{"formula": "Ag6 Ca5 Sr1", "sg": "P2/m, no. 10", "xc": "r2SCAN", "width of hyperbolic range [eV]": 0.00, "mean interband ε2 from 800 to 2500 nm": 4.5}
{"formula": "Ga1 Pd2 Tb1", "sg": "Pnma, no. 62", "xc": "r2SCAN", "width of hyperbolic range [eV]": 0.00, "mean interband ε2 from 800 to 2500 nm": 32}
{"formula": "Ga1 Mn2 Zr3", "sg": "P4/mmm, no. 123", "xc": "r2SCAN", "width of hyperbolic range [eV]": 0.00, "mean interband ε2 from 800 to 2500 nm": 42}
{"formula": "F6 Ga1 Sr1", "sg": "R-3m, no. 166", "xc": "r2SCAN", "width of hyperbolic range [eV]": 0.12, "mean interband ε2 from 800 to 2500 nm": 2.6}
{"formula": "Mg6AuZn", "sg": "I4/mmm", "xc": "r2SCAN", "width of hyperbolic range [eV]": 0.00, "mean interband ε2 from 800 to 2500 nm": 53}
{"formula": "Sc2Ni2Au", "sg": "P4/mbm", "xc": "r2SCAN", "width of hyperbolic range [eV]": 0.00, "mean interband ε2 from 800 to 2500 nm": 37}
{"formula": "Ag1 La1 Zn2", "sg": "Pnma, no. 62", "xc": "r2SCAN", "width of hyperbolic range [eV]": 0.00, "mean interband ε2 from 800 to 2500 nm": 45}
{"formula": "Ag1 Al6", "sg": "P-1, no. 2", "xc": "r2SCAN", "width of hyperbolic range [eV]": 0.00, "mean interband ε2 from 800 to 2500 nm": 56}
{"formula": "Ag1 Au2 Mg4", "sg": "R-3m, no. 166", "xc": "r2SCAN", "width of hyperbolic range [eV]": 0.00, "mean interband ε2 from 800 to 2500 nm": 47}
{"formula": "Al1 Hf1 Ti4", "sg": "Cmmm, no. 65", "xc": "r2SCAN", "width of hyperbolic range [eV]": 0.00, "mean interband ε2 from 800 to 2500 nm": 49}
{"formula": "Ag1 Ni1 Zn2", "sg": "R-3m, no. 166", "xc": "r2SCAN", "width of hyperbolic range [eV]": 0.00, "mean interband ε2 from 800 to 2500 nm": 29}
{"formula": "YCo2Al10", "sg": "Cmcm", "xc": "r2SCAN", "width of hyperbolic range [eV]": 0.00, "mean interband ε2 from 800 to 2500 nm": 50}